DFT-r2SCAN gives RhAg4Zn5 (P4/mmm) a Rh 4d electron count per atom (filled states) of 8.8, a band center ε_4d − EF of occupied Rh states of -2.33 eV, an Ag 4d electron count per atom (filled states) of 9.9, a band center ε_4d − EF of occupied Ag states of -5.40 eV, a Zn 3d electron count per atom (filled states) of 10 and a band center ε_3d − EF of occupied Zn states of -7.66 eV.